Simulation summary

formula & symmetry & system & theory & remark & result & expt. \\
\hline
D022 TaAl3 & I4/mmm & -3.6% biaxial strain in the (110) plane & PBEsol & - & calculated E$_{g}$ 0.00 eV & unstrained TaAl3 (I4/mmm): band gap 0 eV (metallic, no gap) \\
tetragonal PtAu & P4/mmm & - & PBEsol & doubtful & electronic density of states near the Fermi level (within about 0.4 eV) 0.798 states/eV per atom & - \\
HgTa2S4 & R-3m & - & r2SCAN & - & calculated E$_{g}$ 0.00 eV & - \\
tetragonal BaWO$_{4}$ & I4$_{1}$/amd & - & PBE & - & calculated minimum direct energy gap 4.54 eV & - \\